[r2SCAN+rVV10] langasite-type Sr3Fe3Si2NbO14, boron substituting for silicon (BSi), substituted fraction x = 1/6 (remark: not the ground state): total spin moment per cell = 44 μB, largest local magnetic moment (spin contribution) = 3.866 μB
[r2SCAN] Nb1 Sb2 Ti5 in P-4m2, No. 115: mean atoms-in-molecules (AIM) basin volume for Ti = 13.5 Å3, mean atoms-in-molecules (AIM) basin volume for Nb = 20.7 Å3, mean atoms-in-molecules (AIM) basin volume for Sb = 27.8 Å3
[r2SCAN] H1 I1 Na2 O4 in Pmn21, No. 31: main component V_zz of the EFG tensor at Na = -0.99 ×10²¹ V/m², EFG asymmetry parameter η at the Na site = 0.47, absolute value of eQV_zz/h at the sodium nucleus = 2.50 MHz, frequency of the uppermost Na NQR line = 1.30 MHz, main component V_zz of the EFG tensor at H = 4.43 ×10²¹ V/m², EFG asymmetry parameter η at the H site = 0.04
[HSE06] amorphous O-In-Ga-Zn (14.3 at.% In, 14.3 at.% Ga and 14.3 at.% Zn, balance O), carbon substituting for oxygen (CO), average over sites (remark: this method missed its lab check; a learned potential made the glass; only 2 of 6 sites gave a value): vertical charge transition level above the VBM, charge -1 to -2 = 3.59 eV, vertical transition level (-1 → -2), depth below the conduction band minimum = -0.98 eV
[HSE06] petedunnite (CaZnSi2O6) in C2/c, No. 15, oxygen vacancy defect (VO), at (0.14, 0.25, 0.68), Wyckoff 8f (remark: further charges may be stable): (0/2+) charge transition level above the VBM = 3.59 eV, (0/2+) charge transition level below the CBM = 2.59 eV
[r2SCAN+rVV10] Ag1 Cu1 Ga1 In1 Te4 in I-4, No. 82, (110)-oriented surface, terminated by CuInTe2 over Te, from the bulk band edges: VBM depth below vacuum = 4.95 eV
[r2SCAN+SOC] Cu3 S2 in R32, No. 155: DOS near E_F (about ±0.4 eV) = 0.712 states/eV per atom
[LDA] Mg2 Se4 Si1 in Fd-3m, No. 227: Hill shear modulus = 30.25 GPa, Hill Young's modulus E_H = 78.88 GPa, elastic modulus C11 = 96.88 GPa, elastic modulus C12 = 52.10 GPa, elastic modulus C44 = 37.00 GPa, Hill-averaged Poisson ratio = 0.304
[r2SCAN] amorphous Ge34Si23Se43 (remark: a learned potential made the glass): low-frequency dielectric constant = 14.002
[r2SCAN] Cu1 Ir1 Rh1 S4 in Imma, No. 74 (remark: metallic, and in good metals electrons carry most of the heat): K/μ = 2.62, longitudinal wave speed c_L = 5.21 km/s, v_t = 2.62 km/s, average elastic wave velocity v_m = 2.94 km/s, characteristic Debye temperature Θ = 341 K, theoretical minimum κ_L = 0.88 W m-1 K-1
[r2SCAN] Mn3NiIr4 in Pmmm, (010) surface, ending in MnNiIr2 over Mn2Ir2: electron work function = 4.82 eV
[HSE06 with spin–orbit coupling] Ba2 O3 Pt1 in Immm, No. 71, free holes: max. power factor/τ (T = 300 K) = 12 ×10¹⁰ W/(m K² s), max. power factor/τ (T = 600 K) = 30 ×10¹⁰ W/(m K² s), max. power factor/τ (T = 900 K) = 44 ×10¹⁰ W/(m K² s)
[r2SCAN+rVV10] I4/mmm Nd2O2Te(103) on F-43m CdSe(110): work of interfacial separation = 0.756 J/m², minimum distance across the interface d_min = 2.28 Å, interface dipole potential step ΔV = -1.03 eV
[r2SCAN with spin–orbit coupling] Ba3 S1 Se2 in Immm, No. 71, CB electrons: Seebeck coefficient S at T = 600 K and doping concentration 1e+18 cm⁻³ = -589 μV/K, Seebeck coefficient S at T = 600 K and doping concentration 1e+19 cm⁻³ = -391 μV/K, Seebeck coefficient S at T = 600 K and doping concentration 1e+20 cm⁻³ = -201 μV/K, Seebeck coefficient S at T = 600 K and doping concentration 1e+21 cm⁻³ = -63 μV/K
[DD-RSH-CAM] As1 Be2 P3 Si2 in C2, No. 5, niobium substituting for silicon (NbSi): (0/+) charge transition level above the VBM = 0.49 eV, (0/+) charge transition level below the CBM = 1.26 eV, (−/0) charge transition level above the VBM = 1.37 eV, (−/0) charge transition level below the CBM = 0.38 eV
[PBEsol] Cs1 Nd1 S2 in P63/mmc, No. 194, under biaxial strain of +3% in the (0001) plane, other dimensions fixed: magnetization M = 0.75 μB per atom
[r2SCAN with HSE06 band edges] Pt7Cu in contact with GaAs (001) (remark: this method failed its lab check): n-type Schottky barrier height = 0.82 eV, p-type Schottky barrier height = 0.40 eV
[HSE06] La2 Nd1 Te6 Tl3 in C2/m, No. 12 (remark: 4f levels left out): calculated direct band gap = 2.02 eV
[r2SCAN] Si2 Ta1 Ti1 W2 in Fmm2, No. 42: intrinsic resistivity at 300 K = 48.2 μΩ-cm
[r2SCAN] Al4 Ba2 Cu1 Pd1 in Amm2, No. 38: absolute value of eQV_zz/h at the copper nucleus = 11.1 MHz, frequency of the uppermost Cu NQR line = 6.20 MHz
[r2SCAN] Ir3Si in I4/mcm, (101) surface (remark: on (101), next to Ir): dissociative adsorption barrier of gas-phase H2O (r2SCAN) = 0.16 eV, kinetic barrier to dissociation of surface-bound H2O with the r2SCAN meta-GGA = 0.80 eV, r2SCAN saddle-point energy for H2O dissociation = 0.16 eV, E_ads(dissociated H2O, adjacent fragments, r2SCAN) = -0.50 eV
[G0W0@r2SCAN] Bi2W2O9 in Pbcn: offset of the lowest direct bandgap above the fundamental bandgap in one-shot GW before excitonic corrections = 0.08 eV
[r2SCAN] Al1 Ca1 H1 O5 Si1 in P212121, No. 19: calculated direct band gap = 6.35 eV
[r2SCAN] Ag1 Ni1 Y2 in Amm2, No. 38: density of electronic states at ε_F = 0.59 per eV per atom